Computed values

r²SCAN gives tetragonal YScMg [I4mm] an unscreened free-carrier plasma energy ħω_p of 2.83 eV, a smallest principal Drude plasma energy ħω_p of 2.55 eV, a lowest-energy plasmon of 11.98 eV, a plasmonic quality factor −ε_1/ε_2 at 633 nm of 0.03, a total solar absorptance of an opaque surface of 42 % and a fraction of daylight transmitted by a 10-nm-thick film of 24 %.